Ga0.244In0.756As in F-43m, configurationally random alloy by HSE => calculated energy gap including spin-orbit interaction 0.49 eV, calculated bandgap bowing coefficient b 0.49 eV
hexagonal Ba2Au2SbAs in P-6m2 by r²SCAN+rVV10 => per-atom electron population of the occupied Ba(5p) states 6.0, occupied Ba 5p band center relative to the Fermi level -14.06 eV, per-atom electron population of the occupied Au(5d) states 9.7, occupied Au 5d band center relative to the Fermi level -5.05 eV, per-atom electron population of the occupied Sb(5s) states 1.7, occupied Sb 5s band center relative to the Fermi level -9.70 eV
tetragonal V7Ni in I4/mmm by r²SCAN => lattice parameter a 4.166 Å, length of lattice vector c 11.85 Å, volumetric mass density 6.702 g cm⁻³, mean distance to the closest neighbouring atom 2.533 Å
Heusler Rh2MnGe by r²SCAN => bulk modulus 209 GPa
orthorhombic Zn3In3Ga8 in Immm by r²SCAN => bandwidth of hyperbolic dispersion 0.00 eV, average imaginary part of the interband relative permittivity (800–2500 nm) 110
tetragonal CuTlSe2 in P-4m2, on the lattice of CuInSe2 by HSE => calculated bandgap energy 0.0 eV
YSiOxNy glass (Y:Si = 83:17, O:N = 57:43) by r²SCAN+rVV10 (remark: a learned potential made the glass; this method failed its lab check; its conductivities tend to be low) => kAF (T = 100 K) 0.466 W/mK, kAF (T = 150 K) 0.628 W/mK, kAF (T = 200 K) 0.735 W/mK, kAF (T = 250 K) 0.806 W/mK, kAF (T = 400 K) 0.914 W/mK, kAF (T = 500 K) 0.946 W/mK
monoclinic KTlBe2Cl6 in C2/c by r²SCAN+rVV10 => ⟨q_Bader⟩(K) 0.88 e, ⟨q_Bader⟩(Tl) 0.78 e, ⟨q_Bader⟩(Be) 1.72 e, ⟨q_Bader⟩(Cl) -0.85 e
trigonal ZrTi2Pd3Si3 in P3m1 by GGA-PBEsol => c13 102.7 GPa, c33 262.9 GPa, c44 53.34 GPa, Hill-averaged Poisson ratio 0.327, polycrystalline longitudinal sound velocity 6.096 km/s, shear sound speed (polycrystalline) 3.094 km/s
O0.6667Ge0.3333 glass, arsenic-on-germanium substitution, mean over sites by r²SCAN (remark: the same calculation in HSE06 failed its lab check; a learned potential made the glass) => (+/0) CTL above the VBM 2.93 eV, (0/-) CTL above the VBM 2.13 eV, (+/-) CTL above the VBM 2.53 eV
monoclinic MgZnCd2Se4 in Cm by PBEsol+D3(BJ) => directionally averaged hole effective mass (harmonic mean) 0.247 m₀
Np3Si2 in P4/mbm by r²SCAN => per-atom electron population of the occupied Np(6d) states 2.4, occupied Np 6d band center relative to the Fermi level -2.05 eV, per-atom electron population of the occupied Np(5f) states 4.1, occupied Np 5f band center relative to the Fermi level -0.91 eV, per-atom electron population of the occupied Si(3p) states 2.7, occupied Si 3p band center relative to the Fermi level -2.31 eV